Computed values

Crystal & Space group & Theory & Result \\
\hline
Sr2LaTaO6 & R-3, No. 148 & B3LYP & unit-cell volume (hexagonal axes) 468.5 Å³; number of formula units Z 3; volume per atom 15.62 Å³ \\
forsterite (Mg2SiO4) & Pnma, No. 62 & LAK & unit cell volume (28 atoms) 289.0 Å³; volume per atom 10.32 Å³ \\
Ba7SrTi8O24 & I4mm, No. 107 & r2SCAN & conventional cell volume (80 atoms) 1028 Å³ \\
Hf6ON2 & P-31m, No. 162 & r2SCAN & conventional cell volume 137.5 Å³; number of formula units Z 1 \\
NaTlCo2Cl6 & C2/c, No. 15 & r2SCAN+U+rVV10 & conventional cell volume (40 atoms) 1081 Å³ \\
Fe(SO4)F & C2/c, No. 15 & r2SCAN+U+rVV10 & cell volume V 337.7 Å³; number of atoms in the cell 28 \\
Ga15AlAs12P4 & R3m, No. 160 & r2SCANh & unit cell volume (hexagonal axes, 96 atoms) 2108 Å³ \\
BiWSbO6 & C2, No. 5 & r2SCAN+rVV10 & volume of the unit cell (Z = 4) 489.2 Å³; volume per atom 13.59 Å³ \\
InGaAl2Sb4 & P-4m2, No. 115 & PBEsol & cell volume 243.0 Å³; number of atoms in the cell 8 \\
KLaMg3TiSb2TeO15 & P-3, No. 147 & r2SCAN & unit cell volume (48 atoms) 614.4 Å³ \\
CsZnP & P63/mmc, No. 194 & SCAN+rVV10 & cell volume V (Z = 2) 166.2 Å³ \\
CsK2CoF5 & P4/mbm & PBE+U & conventional cell volume (18 atoms) 351.7 Å³ \\
A15 Nb3Pt & Pm-3n & LDA & unit-cell volume 131.8 Å³; number of atoms in the cell 8 \\
Zr8V & I4/mmm, No. 139 & PET-OMat-S (machine-learned potential) & unit-cell volume 395.5 Å³; number of atoms in the cell 18; volume per atom 21.97 Å³ \\
TlLaCdSe3 & Cmcm, No. 63 & r2SCAN & unit cell volume (Z = 4) 740.2 Å³ \\
Pt2Ni3Al5 & P2/m, No. 10 & PBEsol & conventional cell volume (10 atoms) 127.9 Å³ \\
SnS2 & P42/mnm, No. 136 & PET-OMAD-S (machine-learned potential) & unit-cell volume (6 atoms) 139.3 Å³ \\
half-Heusler ScAuSn & F-43m & LDA & unit-cell volume 256.6 Å³; number of atoms in the cell 12 \\
Co4Be17Al3 & R3m, No. 160 & r2SCAN & conventional cell volume (hexagonal axes, 72 atoms) 639.4 Å³ \\
YPtP & P-6m2, No. 187 & LAK & cell volume 58.12 Å³; number of formula units Z 1 \\
AlVO4 & F-43m, No. 216 & PBE0 & cell volume (24 atoms) 497.3 Å³ \\
MgHg4SSe4 & R3m, No. 160 & r2SCAN & cell volume V (hexagonal axes, 30 atoms) 844.9 Å³; volume per atom 28.16 Å³ \\
Pd5Br2Cl8 & C2/m, No. 12 & r2SCAN+rVV10 & cell volume 678.0 Å³; number of formula units Z 2 \\
TaNi3 & Pmmn, No. 59 & PET-OMat-S (machine-learned potential) & volume of the conventional unit cell 98.26 Å³; number of formula units Z 2; volume per atom 12.28 Å³ \\